Computed values

Task: estimate the r2SCAN result for Sn2CoHf2 (C2/m).
Answer: volume 20 Å³ per atom

Task: estimate the r2SCAN result for Zn2Mg6Y (P4/mmm).
Answer: volume 22 Å³ per atom